Cd5SSe4 (R3m) by Stillinger-Weber (force field) => unit-cell volume (hexagonal axes) 812.8 Å³, number of formula units Z 3, volume per atom 27.09 Å³
NbRu3Ta2 (P4/mmm) by r2SCAN meta-GGA => unit-cell volume (Z = 1) 95.63 Å³, volume per atom 15.94 Å³
Ti2WNbRu4 (P4/mmm) by HSEsol+SOC => unit-cell volume (Z = 1) 115.2 Å³
F6GaInNi (P312) by r2SCAN meta-GGA => unit-cell volume 141.0 Å³, number of atoms in the cell 9